Simulation summary

According to r2SCAN+U+rVV10, Cl5CoRb3 [P222_1] has a unit-cell volume of 507.8 Å³ and a number of atoms in the cell of 18.
At the r2SCAN+rVV10 level, rhenium nitride tetrachloride [I4] shows a unit cell volume of 268.9 Å³ and a number of formula units Z of 2.
At the SCAN level, Al6GaInN8 [C2/m] shows a cell volume of 287.3 Å³, a number of formula units Z of 2 and a volume per atom of 8.979 Å³.
According to PBE, CuAgAl2S4 [I-4] has a unit cell volume of 322.3 Å³, a number of atoms in the cell of 16 and a volume per atom of 20.14 Å³.
At the r2SCAN+D4 level, AlGa3InP5 [Cm] shows a unit cell volume of 421.9 Å³ and a number of formula units Z of 2.
At the r2SCAN-L level, Ni3Ga2Al [P4/mmm] shows a cell volume V of 71.89 Å³ and a number of atoms in the cell of 6.
According to HSE06, In3GaP4 [Pmn21] has a volume of the conventional unit cell of 388.0 Å³ and a number of atoms in the cell of 16.
According to r2SCAN, CdP2Pb [I-42d] has a volume of the unit cell (16 atoms) of 433.1 Å³.